Simulation summary

Ba5Au4In [P4/mmm] | r²SCAN | worst-axis resistivity scaling figure of merit ρ_0 × λ 27.5 ×10⁻¹⁶ Ω m²
AgCuHgSiSe4 [I-4] | r2SCAN with spin–orbit coupling (remark: The undoped crystal's own electrons and holes change the coefficient by 10 μV/K or more up to 10¹⁸ per cm³ at 300 K, up to 10¹⁹ at 600 K and up to 10²⁰ at 900 K, and the second set's often at heavier doping and lower temperature too. Those values, of which some even have their sign reversed, hang on the gap, and on giving electrons and holes the same relaxation time. r2SCAN usually makes a gap too narrow. HSE06 gives these bands a gap of 0.80 eV) | n_i(300 K) 1.8e+17 cm⁻³ | n_i(600 K) 2.8e+18 cm⁻³ | n_i(900 K) 1.2e+19 cm⁻³
lithium rhodium chloride (Li₂RhCl₆) [P2₁/c, No. 14] | HSE | computed minimum direct energy gap 1.49 eV
Sc₅AsSe₅ [C2/m, No. 12] | r²SCAN | CIE 1976 lightness 56 | CIELAB a* (+ red, − green) -2 | CIELAB b* -11 | CIELAB chroma 11